According to DFT (r2SCAN), La2Cu2SnSi [P-6m2] has a DOS(EF) (with SOC) of 0.38 per eV per atom.